## Zn3GaAl (space group P63mc)
r²SCAN results
width of the hyperbolic region: 0.00 eV
average interband ε₂ between 800 and 2500 nm: 113

## C15 ScNi2, (111) slab, top layer half a layer of Ni, then Sc
r²SCAN results
surface formation energy: 2.2 J m⁻²

## RbAg2F7 (space group C2/c, monoclinic)
r²SCAN results
convex hull distance ΔE_hull: 0.0 meV atom⁻¹
cohesive energy per atom: 2.88 eV atom⁻¹
ρ: 4.37 g/cm^3

## ordered Sr0.5Ca0.5Sb2 (space group Pm, monoclinic)
r²SCAN+rVV10 results
interband imaginary permittivity ε″ at 0.5 eV: 14
interband imaginary permittivity ε″ at 0.75 eV: 13
interband imaginary permittivity ε″ at 1 eV: 16
interband imaginary permittivity ε″ at 1.25 eV: 22
interband imaginary permittivity ε″ at 1.5 eV: 22
interband imaginary permittivity ε″ at 2 eV: 22

## Pt2Au3 (space group R-3m, rhombohedral), biaxially strained by -2% in the (0001) plane
r²SCAN results
unit-cell edge length a: 2.784 angstrom
cell parameter along the c axis: 36.30 angstrom
ρ: 20.06 g/cm^3
mean nearest-neighbor separation: 2.784 angstrom
smallest first-neighbour distance of gold: 2.784 angstrom
longest Au bond length in the first coordination shell: 2.962 angstrom

## Sc4GaC2S (space group P-6m2, hexagonal)
r²SCAN results
elastic constant C11: 223 GPa
elastic constant C12: 63.5 GPa
elastic constant C13: 43.5 GPa
elastic constant C33: 216 GPa
elastic constant C44: 55.3 GPa

## GexZn1−xTe (x = 0.622) (space group R3m, rhombohedral), substitutionally disordered alloy
r²SCAN+rVV10 results
remark: The semilocal gap was 0.06 eV narrower at other k-points than at the end members' valleys, so the gap is too wide by about that
enthalpy of formation: -0.1 eV atom⁻¹

## Y3AgAl3Si2 (space group P-62m, hexagonal)
r²SCAN results
elastic constant C11: 138 GPa
elastic constant C12: 65.9 GPa
elastic constant C13: 59.3 GPa
elastic constant C33: 171 GPa
elastic constant C44: 80.6 GPa

## BaTcO3 (space group Pm-3m, cubic)
r²SCAN results
net spin moment: 0.0 Bohr magnetons per atom

## Sc6Se2S3 (space group C2/m, monoclinic)
PBEsol results
DOS within ~0.4 eV of E_F: 0.508 states/eV per atom

## CsYGeS3 (space group P21/m, monoclinic)
r²SCAN+rVV10 shifted to the HSE06 gap results
long-wavelength limit of the optical refractive index n_∞: 2.41
high-frequency dielectric constant: 5.83
real part of the complex refractive index at 589 nm: 2.70
double refraction at long wavelengths: 0.386
birefringence at 589 nm: 0.753
photon energy hν at the 1 per micron onset of direct absorption: 1.89 eV

## SrMgZn3 (space group P42/mmc, tetragonal)
r²SCAN results
n(Zn 3d) per atom summed over filled states: 10
mean energy of the filled zinc 3d states measured from the Fermi level: -7.36 eV

## Zr5RuRh2 (space group Pbam, orthorhombic), 99Ru Mössbauer spectroscopy
r²SCAN results
isomeric shift of ruthenium referred to Ru metal: 0.04 mm/s
eQV_zz(Ru): -0.21 mm/s
principal EFG component V_zz at the Ru site: -2.71 ×10²¹ V/m²
quadrupole asymmetry parameter for ruthenium: 0.16

## LaCuSnS3 (space group P21/m, monoclinic)
HSE06 results
remark: doubtful: this method may have relaxed the cell to another structure than the given one
electron effective mass: 0.83 mₑ

## Sb4Se3 (space group R-3m)
HSE06+SOC results
thermopower S (undoped, a direction, 300 K): 37 uV/K
thermopower S (undoped, a direction, 600 K): 21 uV/K
intrinsic Seebeck coefficient along the c axis at 300 K: 114 uV/K
intrinsic Seebeck coefficient along the c axis at 600 K: 55 uV/K

## Hg2CdS3 (space group Cc, monoclinic), free carriers (electrons)
r²SCAN+SOC results
remark: The undoped crystal's own electrons and holes change the coefficient by 10 μV/K or more up to 10¹⁸ per cm³ at 600 K and up to 10¹⁸ at 900 K, and the second set's often at heavier doping and lower temperature too. Those values hang on the gap, and on giving electrons and holes the same relaxation time. r2SCAN usually makes a gap too narrow. HSE06 gives these bands a gap of 0.94 eV
600 K Seebeck coefficient when doped to 1e+18 carriers per cubic centimeter: -213 uV/K
600 K Seebeck coefficient when doped to 1e+19 carriers per cubic centimeter: -100 uV/K